First-principles data

[r2SCAN] FePd2Pt8 in C2/m: E_hull = 6 meV per atom, cohesive energy (E_coh) = 5.44 eV/atom, total DOS at the Fermi energy = 1.00 per eV per atom, bare electronic specific heat coefficient γ = 25.9 mJ/(mol K²), crystal density = 18.41 g/cc, ΔHf (incl. SOC) = -0.131 eV/atom
[r2SCAN+rVV10] Sn3Se2S2 in C2/m, #12: isochoric heat capacity CV at T = 50 K = 72.1 J/(mol K), isochoric heat capacity CV at T = 100 K = 123.9 J/(mol K), isochoric heat capacity CV at T = 200 K = 157.5 J/(mol K), isochoric heat capacity CV at T = 298 K = 166.6 J/(mol K), isochoric heat capacity CV at T = 600 K = 172.2 J/(mol K), isochoric heat capacity CV at T = 1000 K = 173.6 J/(mol K)
[r2SCAN+DMFT at 600 K with a fixed double counting] LaNiGe3 in I4mm, #107: percentage of magnetic-ion-derived states at the poorer edge of the DMFT gap Eg, reported as 0 if Eg is zero or set by a wide band = 0.00 %, electronic heat capacity coefficient by DMFT = 2.60 mJ/(mol K²)
[r2SCAN] Nb2V3Mo in R-3m, #166: E_hull = 0.0 meV per atom, cohesive energy (E_coh) = 5.52 eV/atom, total DOS at the Fermi energy = 0.50 per eV per atom, bare electronic specific heat coefficient γ = 7.08 mJ/(mol K²), crystal density = 7.71 g/cc